{"compound": "Cr₁₂AsP₆", "space_group": "P-6, hexagonal", "method": "GGA-PBE", "unit-cell volume (19 atoms) [Å³]": 232.2}
{"compound": "Hg4CdSe2Te3", "space_group": "Imm2", "method": "PET-OMat-S (machine-learned potential)", "unit-cell volume [Å³]": 685.1, "number of atoms in the cell": 20}
{"compound": "Ag-Au compound Ag₄Au₅", "space_group": "I4/mmm, tetragonal", "method": "r²SCAN", "unit-cell volume [Å³]": 315.4, "number of formula units Z": 2}
{"compound": "strontium nickel tin silicide (Sr₂Ni₂SnSi₃)", "space_group": "Cm, monoclinic", "method": "HISS", "unit-cell volume [Å³]": 621.4, "number of formula units Z": 4}
{"compound": "BaAgPSe4", "space_group": "I-4", "method": "HSE", "unit-cell volume (Z = 2) [Å³]": 472.6, "volume per atom [Å³]": 33.76}
{"compound": "C₈H₆Cl₂N₂", "space_group": "Pca2₁, orthorhombic", "method": "rVV10", "unit-cell volume (Z = 4) [Å³]": 792.6, "volume per atom [Å³]": 11.01}
{"compound": "zinc tin selenide (Zn₂SnSe₄)", "space_group": "I-42m, tetragonal", "method": "SG4", "unit-cell volume (Z = 2) [Å³]": 347.4}
{"compound": "CH₃N₃O₂Se", "space_group": "P-1, triclinic", "method": "r2SCAN+D3(BJ)", "unit-cell volume (Z = 2) [Å³]": 232.6, "volume per atom [Å³]": 11.63}